DFT-r2SCAN run on Tb4FeGa6Ge6 (Im-3m) finished: modulus of rigidity (G) = 39.8 GPa, Young's modulus E = 103 GPa, ν = 0.29, density = 8.09 g cm⁻³, bulk modulus B = 82.8 GPa, A^U = 0.14
DFT-r2SCAN run on BaSeF(110) surface (#12) (remark: perhaps lowered by a distortion) finished: surface energy per unit area = 0.26 J/m²